Within r2SCAN shifted to the HSE06 gap, SrCaTc2O8 (I-4, tetragonal) is found to have a refractive index n (λ → ∞) of 2.13, an electronic dielectric constant of 4.52, a real part of the complex refractive index at 589 nm of 2.33, a birefringence in the long-wavelength limit of 0.079, an optical birefringence at 589 nm of 0.030 and a direct absorption edge (α = 1 μm⁻¹) of 1.89 eV.

BaB2S4 (R-3, rhombohedral) was studied in r2SCAN+rVV10 shifted to the HSE06 gap, where its refractive index n (λ → ∞) equals 2.09, its electronic dielectric constant equals 4.38, its real part of the complex refractive index at 589 nm equals 2.18, its birefringence in the long-wavelength limit equals 0.362, its optical birefringence at 589 nm equals 0.422 and its Abbe number Vd equals 17.